According to PBE, pyrochlore aluminum fluoride has a total spin moment of 0.00 μB per formula unit. According to rVV10, TiReSSe₃ (P3m1, no. 156) (remark: another spin order may be lower) has a total spin moment of 0.83 μB per formula unit. According to r2SCAN, Gd₂MgSi₂ (P4/mbm, no. 127) has a total spin moment of 0.00 μB per formula unit. According to r2SCAN, Be2BrF3 (P21) has a total spin moment of 0.00 μB per formula unit.